With r2SCAN meta-GGA, we obtain for Ca₂Ga₃Sn (Cm, #8) an average Ca Bader charge of 1.33 e, an average Ga Bader charge of -0.60 e and an average Sn Bader charge of -0.88 e. With r2SCAN meta-GGA, we obtain for Ca2YVO6 (P21/c) an average Ca Bader charge of 1.59 e, an average Y Bader charge of 2.19 e, an average V Bader charge of 2.41 e and an average O Bader charge of -1.30 e. With r2SCAN meta-GGA, we obtain for LaInGa (P3m1) an average La Bader charge of 1.45 e, an average In Bader charge of -0.68 e and an average Ga Bader charge of -0.77 e. Calculations on La2RuIn3 (P63/mmc) with r2SCAN meta-GGA yield an average La Bader charge of 1.26 e, an average Ru Bader charge of -1.09 e and an average In Bader charge of -0.48 e. Calculations on NaSr₂GaP₃ (C2/m, #12) with r2SCAN meta-GGA yield an average Na Bader charge of 0.82 e, an average Sr Bader charge of 1.44 e, an average Ga Bader charge of 0.74 e and an average P Bader charge of -1.48 e. Calculations on Sr₂Ir₄Sn₃Sb (P4̄m2, #115) with r2SCAN meta-GGA yield an average Sr Bader charge of 1.44 e, an average Ir Bader charge of -1.21 e, an average Sn Bader charge of 0.54 e and an average Sb Bader charge of 0.36 e. With r2SCAN+rVV10, we obtain for LiRaLaS3 (Pnma) an average Li Bader charge of 0.87 e, an average Ra Bader charge of 1.53 e, an average La Bader charge of 1.91 e and an average S Bader charge of -1.44 e. Calculations on LaMgAg (P6̄2m, #189) with r2SCAN meta-GGA yield an average La Bader charge of 1.26 e, an average Mg Bader charge of 1.06 e and an average Ag Bader charge of -2.32 e. Calculations on GaPSe4 (P-42c) with r2SCAN+rVV10 yield an average Ga Bader charge of 1.11 e, an average P Bader charge of 0.48 e and an average Se Bader charge of -0.40 e. Calculations on La2RhGe2 (C2/m) with r2SCAN meta-GGA yield an average La Bader charge of 1.47 e, an average Rh Bader charge of -1.08 e and an average Ge Bader charge of -0.93 e. Calculations on BaPdAl₉ (P6₃/mmc, #194) with r2SCAN meta-GGA yield an average Ba Bader charge of 1.12 e, an average Pd Bader charge of -4.02 e and an average Al Bader charge of 0.32 e. Calculations on HfCrAl4 (Pmma) with r2SCAN meta-GGA yield an average Hf Bader charge of 1.19 e, an average Cr Bader charge of -2.89 e and an average Al Bader charge of 0.42 e. With r2SCAN meta-GGA, we obtain for Sc₅Si₂Bi₂ (Cmce, #64) an average Sc Bader charge of 1.47 e, an average Si Bader charge of -2.06 e and an average Bi Bader charge of -1.63 e. With r2SCAN meta-GGA, we obtain for Pd₅Ga (C2/m, #12) an average Pd Bader charge of -0.14 e and an average Ga Bader charge of 0.72 e. With r2SCAN+rVV10, we obtain for Cs₃ZnI₅ (Pnma, #62) an average Cs Bader charge of 0.82 e, an average Zn Bader charge of 0.80 e and an average I Bader charge of -0.65 e. Calculations on Sr4RhAg2 (C2/m) with r2SCAN meta-GGA yield an average Sr Bader charge of 1.17 e, an average Rh Bader charge of -2.31 e and an average Ag Bader charge of -1.17 e. With r2SCAN meta-GGA, we obtain for CaPdAgSn (F4̄3m, #216) an average Ca Bader charge of 1.35 e, an average Pd Bader charge of -0.82 e, an average Ag Bader charge of -0.43 e and an average Sn Bader charge of -0.11 e. With r2SCAN meta-GGA, we obtain for TiVCP (P6̄m2, #187) an average Ti Bader charge of 1.62 e, an average V Bader charge of 1.40 e, an average C Bader charge of -1.82 e and an average P Bader charge of -1.20 e. Calculations on Ti₂Rh₃Zn₂ (C2/m, #12) with r2SCAN meta-GGA yield an average Ti Bader charge of 1.50 e, an average Rh Bader charge of -1.06 e and an average Zn Bader charge of 0.08 e. With r2SCAN meta-GGA, we obtain for Ag₅Zn (R3̄c, #167) an average Ag Bader charge of -0.06 e and an average Zn Bader charge of 0.32 e. Calculations on Sm₃Sb₅O₁₂ (I4̄3m, #217) with r2SCAN meta-GGA yield an average Sm Bader charge of 2.25 e, an average Sb Bader charge of 1.90 e and an average O Bader charge of -1.35 e. With r2SCAN meta-GGA, we obtain for Ca₂CoSi₂ (C2/m, #12) an average Ca Bader charge of 1.32 e, an average Co Bader charge of -0.65 e and an average Si Bader charge of -1.00 e. Calculations on SmCuTeS (Pbca, #61) with r2SCAN meta-GGA yield an average Sm Bader charge of 1.86 e, an average Cu Bader charge of 0.20 e, an average Te Bader charge of -0.80 e and an average S Bader charge of -1.27 e. With r2SCAN+rVV10, we obtain for La₄As₂TeS (Imma, #74) an average La Bader charge of 1.61 e, an average As Bader charge of -1.79 e, an average Te Bader charge of -1.37 e and an average S Bader charge of -1.49 e.